DFT results

monoclinic Bi2CdMnO6 [C2/c, No. 15] by Boltzmann equation in r2SCAN+U (remark: without scattering by spins) => r2SCAN+U Boltzmann-transport phonon thermal conductivity anisotropy factor (highest/lowest direction) at T = 300 K 1.32, κ_lat along the lowest-conductivity axis (T = 300 K, BTE, r²SCAN+U) 2.04 W/mK, κ_l,avg at T = 300 K from r²SCAN+U 2.29 W/mK
MgCo2Tc2O8 [Imm2] by Boltzmann equation in r2SCAN+U (remark: without scattering by spins) => r2SCAN+U Boltzmann-transport phonon thermal conductivity anisotropy factor (highest/lowest direction) at T = 300 K 1.04, κ_lat along the lowest-conductivity axis (T = 300 K, BTE, r²SCAN+U) 26.53 W/mK, average lattice thermal conductivity at 300 K from the Boltzmann transport equation with r2SCAN+U 27.02 W/mK, r2SCAN+U direction-averaged lattice thermal conductivity κ_L for 20 nm grains at 300 K 5.67 W/mK